| crystal | space group | method | remark | result |
|---|---|---|---|---|
| ordered MoS0.25Se1.75 | P3m1, No. 156 | GFN1-xTB (tight binding) | doubtful: it relaxed to a cell whose proportions differ from the given one's by over 8% | cell volume (12 atoms) 239.5 Å³; volume per atom 19.96 Å³ |
| ordered Ge0.875Si0.125 | Amm2, No. 38 | DFT-PBE | - | conventional cell volume 375.6 Å³; number of atoms in the cell 16; volume per atom 23.47 Å³ |
| TaNbC2 | R-3m, No. 166 | PET-MAD-S 1.6 (machine-learned potential) | - | cell volume (hexagonal axes) 134.6 Å³; number of formula units Z 3 |
| MgAg2GeTe4 | C2 | DFT (LDA) | - | unit cell volume 484.6 Å³; number of atoms in the cell 16; volume per atom 30.29 Å³ |
| Zn4S3Se | Amm2, No. 38 | MACE-MPA-0 (machine-learned potential) | - | unit cell volume 337.2 Å³; number of formula units Z 2 |
| ordered Ba0.5Sr1.5SnTe3 | P1, No. 1 | DFT-HSE06 | - | unit cell volume 450.7 Å³; number of atoms in the cell 12 |
| In4SbP3 | P-43m | PET-OMAD-S (machine-learned potential) | - | unit cell volume 220.0 Å³; number of formula units Z 1 |
| MnFePt6 | P4/mmm, No. 123 | DFT-PBEsol | - | unit cell volume (8 atoms) 115.7 Å³ |